Simulation summary

C12H12F4O8Zn [P-1], electron carriers by r2SCAN + spin-orbit coupling => thermoelectric power (TEP) at 600 K with doping of 1e+18 per cubic centimetre -706 uV/K, thermoelectric power (TEP) at 600 K with doping of 1e+19 per cubic centimetre -508 uV/K, thermoelectric power (TEP) at 600 K with doping of 1e+20 per cubic centimetre -309 uV/K, thermoelectric power (TEP) at 600 K with doping of 1e+21 per cubic centimetre -101 uV/K
AlRhSc [Pnma] by r2SCAN => elastic stiffness C11 168 GPa, elastic stiffness C12 103 GPa, elastic stiffness C13 91.1 GPa, elastic stiffness C22 171 GPa, elastic stiffness C23 124 GPa, elastic stiffness C33 198 GPa
alpha-thorium tetrachloride by r2SCAN+rVV10 => Th-site Vzz -4.67 ×10²¹ V/m², asymmetry parameter of the electric field gradient at Th 0.00, absolute value of the nuclear quadrupole coupling constant of thorium 351 MHz, highest NQR transition frequency for Th 105 MHz, Cl-site Vzz 5.60 ×10²¹ V/m², asymmetry parameter of the electric field gradient at Cl 0.97
Cs2H6Si [Fm-3m] by HSE06 => calculated energy gap 3.41 eV
MgPb2S5Sn2 [Imm2], same cell size and shape as MgPb2Sn2Se5 by M06-SX (remark: doubtful: the cells may differ in a second way, such as a distortion that only some of them made, so their differences needn't come from the stated change) => calculated energy gap 1.11 eV
Te3V [P21/m] by r2SCAN+rVV10 (remark: doubtful: it includes the strain energy of another functional's geometry) => ΔEf -0.25 eV atom⁻¹
ordered Mg0.25Zn0.75Se [I-42m], Se on the Zn site (Se(Zn)), 2b site (0, 0, 0.5) by r2SCAN with HSE06 band edges => trap level Et − Ev (-/2-) 2.00 eV, trap depth Ec − Et (-/2-) 0.68 eV
La2MgY [I-4m2] by r2SCAN => frequency of the lowest Γ-point optical mode (negative values denote imaginary frequencies) 32.26 1/cm